* Ba8Y4Cu12O25 in Cmmm: r2SCAN volume of the conventional unit cell 1402 Å³, number of formula units Z 2, volume per atom 14.31 Å³
* alpha-CsPbI3 in Pm-3m: PET-MAD-S 1.6 (machine-learned potential) volume of the conventional unit cell 255.7 Å³, number of formula units Z 1, volume per atom 51.14 Å³
* Li3MnNb4O12 in P1: r2SCAN volume of the conventional unit cell (Z = 1) 217.4 Å³
* TiMoPd4 in C2/m: PBEsol volume of the conventional unit cell 174.9 Å³, number of formula units Z 2
* CuAlSe2 in P3m1: PET-MAD-S 1.6 (machine-learned potential) volume of the conventional unit cell 87.52 Å³, number of formula units Z 1
* Ag6Sn3Ge4Si3P12 in R3: r2SCAN+rVV10 volume of the conventional unit cell (hexagonal axes) 1678 Å³, number of atoms in the cell 84
* CdZn4S4Te in R3m: PBE volume of the conventional unit cell (hexagonal axes) 693.3 Å³, number of formula units Z 3
* BiSc6Se3 in P21/m: r2SCAN volume of the conventional unit cell (Z = 2) 454.2 Å³